First-principles data

Pt(111) on SiO2(110) (rutile structure)
functional: r²SCAN+rVV10
remark: this method failed a lab check: a work of adhesion's change between two substrates
interface separation energy: 0.91 J m-2
effective work of adhesion min(W_sep, 2γ_metal): 0.91 J m-2
contact angle θ: 124 deg

Cl1 Li1 Se1 Zn1 (space group No. 160)
functional: DFT-PBEsol
c33: 51.53 GPa
c44: 9.93 GPa
Hill-averaged Poisson ratio: 0.327
isotropic aggregate VP: 4.077 km s⁻¹
transverse sound velocity vt of the polycrystalline aggregate: 2.069 km s⁻¹
elastic Debye temperature θD: 246.9 K

Ce2 K5 Na1 O24 S6 (space group No. 12)
functional: r²SCAN+U
S 3p orbital occupancy per atom: 1.2
mean energy of the filled sulfur 3p states measured from the valence band edge: -7.98 eV
O 2p orbital occupancy per atom: 4.9
mean energy of the filled oxygen 2p states measured from the valence band edge: -4.68 eV

Ca2Pd6As2P3 (space group I4/mmm)
functional: DFT-r2SCAN
E_f: -0.7 eV per atom